r2SCAN gives Na3U3NpN8 (R-3m) a volume per atom of 16 Å^3/atom.
HISS gives Ni2AuSi (P4/mmm) a frequency of the lowest Γ-point optical mode (negative values denote imaginary frequencies) of -34.46 cm^-1.
r2SCAN+rVV10 gives C19H14FeNO3Re (P-1) an EFG tensor eigenvalue Vzz for N of -9.64 ×10²¹ V/m², a ηQ(N) of 0.29, a N quadrupolar coupling constant CQ (absolute value) of 4.77 MHz, a highest pure quadrupole resonance frequency of nitrogen of 3.92 MHz, an EFG tensor eigenvalue Vzz for Re of 10.5 ×10²¹ V/m² and a ηQ(Re) of 0.35.
r2SCAN+rVV10 gives Ba2LaMnSe5 (Cmc2_1) (remark: without LO-TO splitting) a highest Γ-point phonon frequency of 255 cm^-1.
rev-vdW-DF2 gives Pd2Ni2GeSi (P4mm) an enthalpy of formation of -0.6 eV atom⁻¹.
r2SCAN+U predicts that Mn2O3(OH) (Pmc2_1) has an EFG tensor eigenvalue Vzz for H of 2.96 ×10²¹ V/m², a ηQ(H) of 0.04, a H quadrupolar coupling constant CQ (absolute value) of 0.204 MHz and a highest pure quadrupole resonance frequency of hydrogen of 0.155 MHz.
r2SCAN predicts that a (001)-oriented Nb3Be3Ga2 surface (Cmcm) (remark: on (001), next to Be and Nb) has a dissociative chemisorption energy of H2O with fragments on neighbouring sites at the r²SCAN level of -2.59 eV.
r2SCAN+SOC predicts that a (11-20)-oriented VTa2NbC4 surface (R3m) (t_film = 4.6 Å) has a workfunction of 4.1 eV.
r2SCAN+U predicts that MgMnVO4 (C222_1) has an n-type DOS effective mass of 13 mₑ, a 300 K effective density of conduction-band states NC of 1.2e+21 cm^-3, an energy of the next same-spin conduction band above the lowest conduction band of 0.00 eV, a hole eff. mass of 40 mₑ, a mh* (DOS) of 17 mₑ and an effective valence band density of states (300 K) of 1.8e+21 cm^-3.
r2SCAN predicts that BaRh2Zn (Pmmn) has an average atomic basin volume of barium from Bader analysis of 30.0 Å^3, an average atomic basin volume of rhodium from Bader analysis of 23.5 Å^3 and an average atomic basin volume of zinc from Bader analysis of 17.9 Å^3.
r2SCAN predicts that Rb2NpF7 (C2/c) has a μ_Np of 1.78 Bohr magnetons.
r2SCAN predicts that dilute O_{N} in MgZr5N6 (C2/m) (remark: with a chemical potential of -2.79 eV for the replaced atom) has a ΔH_sol (elemental solute reference) of -4.60 eV.
r2SCAN+rVV10 gives In3TeCl7 (Cm) an energy cost of exfoliation per unit area (ΔE_exf) of 10.1 meV/Å^2, an E_exf of 46 meV per atom, an E_exf (lower-energy stacking) of 10.3 meV/Å^2 and a ΔV_vac across the monolayer of 0.34 eV.
r2SCAN+rVV10 with HSE06 band edges gives Sb_{Sn} in 1T-tin(IV) selenide (at the chemical potential limit most favorable to the defect) a ΔEf(q = +1) with the Fermi energy at the VBM of -0.47 eV, a ΔEf(q = 0) with the Fermi energy at the VBM of 0.29 eV and a ΔEf(q = -1) with the Fermi energy at the VBM of 1.33 eV.
r2SCAN predicts that Li4SrN2 (I41/amd) has a bandgap pressure coefficient αP of 51.6 meV/GPa, a calculated ∂Eg/∂(ln V) of -2.93 eV, a calculated derivative of the smallest direct gap with respect to ln V of -3.13 eV and a K of 56.9 GPa.
r2SCAN+rVV10 shifted to the HSE06 gap predicts that Rb2InBr5 (I4mm) has a zero-frequency electronic refractive index of 1.75, a high-frequency dielectric constant of 3.06, a n(589 nm) of 1.79, a long-wavelength refractive-index anisotropy of 0.064, a birefringence at 589 nm of 0.077 and a Vd of 22.
r2SCAN+rVV10 gives Fr2KGdI6 (Fm-3m) an enthalpy of formation of -1.7 eV atom⁻¹.
r2SCAN+rVV10 gives CsBr4Cl (I4_1/amd) a per-atom electron population of the occupied Cs(5p) states of 6.0, a Cs 5p-band center vs. VBM (occupied states) of -7.31 eV, a per-atom electron population of the occupied Br(4p) states of 5.1, a Br 4p-band center vs. VBM (occupied states) of -2.00 eV, a per-atom electron population of the occupied Cl(3p) states of 5.3 and a Cl 3p-band center vs. VBM (occupied states) of -1.62 eV.
DD-RSH-CAM gives Li_{Zn} in Zn3SeS2 (Cc) (4a (0.02, 0.24, 0.5)) (remark: further charges may be stable) an E(+/-) - E_VBM of 0.29 eV and an E_CBM - E(+/-) of 3.36 eV.
r2SCAN+rVV10 gives LiBaNpSe3 (Cmcm) an absolute local spin moment on Np including SOC of 3.58 Bohr magnetons and a total spin magnetization with SOC of 3.88 μB per formula unit.
r2SCAN+rVV10 with HSE06 band edges gives I41md TaAs(001) on P42/nmc ZrO2(001) (remark: this method failed a lab check: a barrier's change between two metals on one substrate) a ΦBn of 0.807 eV and a ΦBp of 4.89 eV.
r2SCAN predicts that Ti6CoGe2 (P-62m) has an EFG tensor eigenvalue Vzz for Co of 10.1 ×10²¹ V/m², a ηQ(Co) of 0.00, a Co quadrupolar coupling constant CQ (absolute value) of 103 MHz, a highest pure quadrupole resonance frequency of cobalt of 22.1 MHz, an EFG tensor eigenvalue Vzz for Ge of 10.5 ×10²¹ V/m² and a ηQ(Ge) of 0.02.
rev-vdW-DF2 gives CaMgLa2Ga8 (P-4m2) (m/n superlattice, m = 2, n = 2) (remark: doubtful: it includes the strain energy of another functional's geometry) an enthalpy of formation of -0.4 eV atom⁻¹.
r2SCAN predicts that Ba2Cu2SeSF2 (P4mm) has an average Ba vibrational frequency ωav of 103 cm^-1, an average Cu vibrational frequency ωav of 80 cm^-1, an average Se vibrational frequency ωav of 134 cm^-1, an average S vibrational frequency ωav of 205 cm^-1 and an average F vibrational frequency ωav of 237 cm^-1.